Computed values

With r2SCAN meta-GGA, we obtain for Ba3Hf2O7 (space group I4/mmm) a share of the equilibrium shape on {001} of 46.9 %.